{"compound": "Fr3 O4 Pt2", "space_group": "Cmcm, no. 63", "method": "r2SCAN meta-GGA", "electron density of states mass [m_e]": 13, "effective density of conduction states at 300 K [per cm³]": 1.1e+21, "distance to the next conduction band of its spin [eV]": 0.00, "hole mass [m_e]": 2.5, "hole density of states mass [m_e]": 6.0, "effective density of valence states at 300 K [per cm³]": 3.7e+20}
{"compound": "F8 Li2 Pb1 Ru1", "space_group": "C2/m, no. 12", "method": "r2SCAN meta-GGA", "electron density of states mass [m_e]": 34, "effective density of conduction states at 300 K [per cm³]": 4.9e+21, "distance to the next conduction band of its spin [eV]": 0.07, "hole mass [m_e]": 18, "hole density of states mass [m_e]": 13, "effective density of valence states at 300 K [per cm³]": 1.2e+21}
{"compound": "Se3 U1 V1", "space_group": "Pnma, no. 62", "method": "r2SCAN meta-GGA", "electron density of states mass [m_e]": 2.8, "effective density of conduction states at 300 K [per cm³]": 1.2e+20, "distance to the next conduction band of its spin [eV]": 0.00, "distance to the conduction bottom of the other spin [eV]": 0.86, "hole mass [m_e]": 2.1, "hole density of states mass [m_e]": 2.4}
{"compound": "Cu2TiF8", "space_group": "C2/m", "method": "r2SCAN meta-GGA", "electron density of states mass [m_e]": 13, "effective density of conduction states at 300 K [per cm³]": 1.1e+21, "distance to the next conduction band of its spin [eV]": 0.00, "hole mass [m_e]": 4.2, "hole density of states mass [m_e]": 11, "effective density of valence states at 300 K [per cm³]": 9.5e+20}